Computed values

Crystal & Space group & Method & Result \\
\hline
UTlNaF6 & P-31c & r2SCAN+U & zz component of the Na electric-field-gradient tensor in its principal axis system 0.126 ×10²¹ V/m²; asymmetry parameter η of the Na EFG tensor 0.00; Na quadrupolar coupling magnitude 0.317 MHz; highest zero-field quadrupole resonance frequency of the Na nuclei 0.158 MHz; zz component of the Tl electric-field-gradient tensor in its principal axis system -0.55 ×10²¹ V/m²; asymmetry parameter η of the Tl EFG tensor 0.00 \\
Bi9LaBa10O30 & P-1 & r2SCAN & zz component of the La electric-field-gradient tensor in its principal axis system -3.64 ×10²¹ V/m²; asymmetry parameter η of the La EFG tensor 0.68; La quadrupolar coupling magnitude 18.2 MHz; highest zero-field quadrupole resonance frequency of the La nuclei 3.70 MHz \\
TiRuRhIr & Pmmm & r2SCAN & zz component of the Rh electric-field-gradient tensor in its principal axis system -4.03 ×10²¹ V/m²; asymmetry parameter η of the Rh EFG tensor 0.94 \\
Ba5Bi3Cl & I4/mcm & r2SCAN+rVV10 & zz component of the Cl electric-field-gradient tensor in its principal axis system 0.26 ×10²¹ V/m²; asymmetry parameter η of the Cl EFG tensor 0.00; Cl quadrupolar coupling magnitude 0.508 MHz; highest zero-field quadrupole resonance frequency of the Cl nuclei 0.254 MHz \\
Pt2FeO6 & P-31m & r2SCAN & zz component of the Fe electric-field-gradient tensor in its principal axis system -1.18 ×10²¹ V/m²; asymmetry parameter η of the Fe EFG tensor 0.00; zz component of the O electric-field-gradient tensor in its principal axis system -13.4 ×10²¹ V/m²; asymmetry parameter η of the O EFG tensor 0.09; O quadrupolar coupling magnitude 8.30 MHz; highest zero-field quadrupole resonance frequency of the O nuclei 2.49 MHz \\
PtLa2Te & P63/mmc & r2SCAN+rVV10 & zz component of the La electric-field-gradient tensor in its principal axis system -8.26 ×10²¹ V/m²; asymmetry parameter η of the La EFG tensor 0.00; La quadrupolar coupling magnitude 41.1 MHz; highest zero-field quadrupole resonance frequency of the La nuclei 8.82 MHz; zz component of the Te electric-field-gradient tensor in its principal axis system 5.11 ×10²¹ V/m²; asymmetry parameter η of the Te EFG tensor 0.00 \\
KNa3Al4Se6 & C2/m & r2SCAN+rVV10 & zz component of the K electric-field-gradient tensor in its principal axis system -1.59 ×10²¹ V/m²; asymmetry parameter η of the K EFG tensor 0.01; K quadrupolar coupling magnitude 2.32 MHz; highest zero-field quadrupole resonance frequency of the K nuclei 1.16 MHz; zz component of the Al electric-field-gradient tensor in its principal axis system -3.43 ×10²¹ V/m²; asymmetry parameter η of the Al EFG tensor 0.06 \\
ZrMgNa2S4 & P2/m & r2SCAN & zz component of the Mg electric-field-gradient tensor in its principal axis system 0.57 ×10²¹ V/m²; asymmetry parameter η of the Mg EFG tensor 0.18; Mg quadrupolar coupling magnitude 2.75 MHz; highest zero-field quadrupole resonance frequency of the Mg nuclei 0.820 MHz; zz component of the Zr electric-field-gradient tensor in its principal axis system -5.51 ×10²¹ V/m²; asymmetry parameter η of the Zr EFG tensor 0.08 \\
Y3Mg3IrPt2 & P-62m & r2SCAN & zz component of the Y electric-field-gradient tensor in its principal axis system 1.51 ×10²¹ V/m²; asymmetry parameter η of the Y EFG tensor 0.02; zz component of the Mg electric-field-gradient tensor in its principal axis system 0.81 ×10²¹ V/m²; asymmetry parameter η of the Mg EFG tensor 0.76; Mg quadrupolar coupling magnitude 3.89 MHz; highest zero-field quadrupole resonance frequency of the Mg nuclei 1.07 MHz \\
Zn4AuMg & F-43m & r2SCAN & zz component of the Mg electric-field-gradient tensor in its principal axis system 0.00 ×10²¹ V/m²; zz component of the Au electric-field-gradient tensor in its principal axis system 0.00 ×10²¹ V/m²; zz component of the Zn electric-field-gradient tensor in its principal axis system -3.46 ×10²¹ V/m²; asymmetry parameter η of the Zn EFG tensor 0.00; Zn quadrupolar coupling magnitude 10.2 MHz; highest zero-field quadrupole resonance frequency of the Zn nuclei 3.07 MHz \\
Zn2CuBa & R-3m & r2SCAN & zz component of the Ba electric-field-gradient tensor in its principal axis system -15.9 ×10²¹ V/m²; asymmetry parameter η of the Ba EFG tensor 0.00; Ba quadrupolar coupling magnitude 90.8 MHz; highest zero-field quadrupole resonance frequency of the Ba nuclei 45.4 MHz; zz component of the Cu electric-field-gradient tensor in its principal axis system 3.27 ×10²¹ V/m²; asymmetry parameter η of the Cu EFG tensor 0.00 \\
CsNpSnSe3 & P21/m & r2SCAN+rVV10 & zz component of the Cs electric-field-gradient tensor in its principal axis system -6.78 ×10²¹ V/m²; asymmetry parameter η of the Cs EFG tensor 0.34; Cs quadrupolar coupling magnitude 0.562 MHz; highest zero-field quadrupole resonance frequency of the Cs nuclei 0.119 MHz; zz component of the Sn electric-field-gradient tensor in its principal axis system -11.4 ×10²¹ V/m²; asymmetry parameter η of the Sn EFG tensor 0.18 \\
Sc3Ir3Ge2Si & P-62m & r2SCAN & zz component of the Sc electric-field-gradient tensor in its principal axis system -1.04 ×10²¹ V/m²; asymmetry parameter η of the Sc EFG tensor 0.08; Sc quadrupolar coupling magnitude 5.53 MHz; highest zero-field quadrupole resonance frequency of the Sc nuclei 1.18 MHz; zz component of the Ge electric-field-gradient tensor in its principal axis system -5.03 ×10²¹ V/m²; asymmetry parameter η of the Ge EFG tensor 0.00 \\
Mg3PN & P21/m & r2SCAN & zz component of the P electric-field-gradient tensor in its principal axis system 0.90 ×10²¹ V/m²; asymmetry parameter η of the P EFG tensor 0.34; zz component of the N electric-field-gradient tensor in its principal axis system 0.80 ×10²¹ V/m²; asymmetry parameter η of the N EFG tensor 0.63; N quadrupolar coupling magnitude 0.397 MHz; highest zero-field quadrupole resonance frequency of the N nuclei 0.359 MHz \\
CdAg2Cs2Cl6 & R-3m & r2SCAN+rVV10 & zz component of the Cd electric-field-gradient tensor in its principal axis system -1.40 ×10²¹ V/m²; asymmetry parameter η of the Cd EFG tensor 0.00; zz component of the Cl electric-field-gradient tensor in its principal axis system 11.0 ×10²¹ V/m²; asymmetry parameter η of the Cl EFG tensor 0.32; Cl quadrupolar coupling magnitude 21.7 MHz; highest zero-field quadrupole resonance frequency of the Cl nuclei 11.0 MHz \\
TlCdSm & P63/mmc & r2SCAN & zz component of the Cd electric-field-gradient tensor in its principal axis system 8.97 ×10²¹ V/m²; asymmetry parameter η of the Cd EFG tensor 0.02; zz component of the Tl electric-field-gradient tensor in its principal axis system 14.2 ×10²¹ V/m²; asymmetry parameter η of the Tl EFG tensor 0.03 \\